DFT results

Compound; Symmetry; Theory; Remark; Heat of formation [eV/atom]
trigonal SrIr₂O₆; P3̄1m; DFT-PBEsol; doubtful; -1.33